DFT results

r2SCAN meta-GGA predicts that Sc₃InP (space group No. 221) has an interband ε2 (3 eV) of 15 and an interband ε2 (5 eV) of 6.8.
r2SCAN meta-GGA gives Zr₂AuGa₃ (space group No. 8) a mean Bader charge (Zr) of 1.43 e, a mean Bader charge (Au) of -1.46 e and a mean Bader charge (Ga) of -0.47 e.
r2SCAN meta-GGA gives Ti2V3Co (space group R-3m) a net moment of 0.00 μB/atom.
HSE06 hybrid DFT gives the (111) antifluorite rubidium(I) oxide surface (outermost layer Rb, subsurface O, from the bulk band edges) (remark: The ionisation energy lies outside the usual range, so it may be wrong) a surface ionization energy of 2.17 eV.
r2SCAN0 predicts that normal spinel magnesium aluminium oxide has a calculated band gap of 8.63 eV.
r2SCAN shifted to the HSE06 gap gives RaPaO₂N (space group No. 123) a refractive index at 589 nm (across c) of 2.19 and a refractive index at 589 nm (along c) of 2.51.
r2SCAN meta-GGA predicts that ScCoB (space group No. 62) has a plasma frequency of 3.47 eV, a rms Fermi velocity of 3.73 ×10⁵ m/s, a resistivity times mean free path of 15.4 ×10⁻¹⁶ Ω m², a lowest plasma frequency of 1.16 eV, a highest plasma frequency of 4.40 eV and a resistivity times mean free path along best axis of 9.19 ×10⁻¹⁶ Ω m².
r2SCAN and HSE06 gives 6H-Ba₃ZnRu₂O₉ a highest polar longitudinal frequency of 720 cm-1.
r2SCAN meta-GGA gives CsAtO₃ (space group No. 160) a nearest neighbours (At–O) of 1.94 Å and a nearest neighbours (Cs–O) of 3.19 Å.
Boltzmann equation in the hybrid HSE06 predicts that alpha-copper(II) orthovanadate (remark: without scattering by spins) has a ratio of the lattice thermal conductivity in HSE06 at 300 K in the best direction to that in the worst of 5.26, a lattice thermal conductivity in HSE06 at 300 K in the worst direction of 2.10 W/(m K) and a mean lattice thermal conductivity at 300 K by the Boltzmann equation in HSE06 of 6.57 W/(m K).
an independent-particle absorption spectrum (r2SCAN, shifted to HSE06's gap) gives La₃Ge₆N₁₁ (space group No. 100) (gap: HSE06, wavelength: 589, thickness: 500) a calculated height of the onset of absorption above the band gap of 0.26 eV, a refractive index at 589 nm of 2.34 and a birefringence at 589 nm of 0.045.
r2SCAN+rVV10 gives SrNdCuSe₃ (space group No. 63) a mean electron mass of 0.63 m_e.